TlGeSe3 (Cc)
functional: r2SCAN+rVV10
energy of formation: -0.36 eV/atom

P63/mmc NiAs(10-10) on R-3c InF3(0001)
functional: r2SCAN+rVV10 with HSE06 band edges
remark: this method failed a lab check: a barrier's change between two metals on one substrate
electron barrier: 1.59 eV
hole barrier: 4.85 eV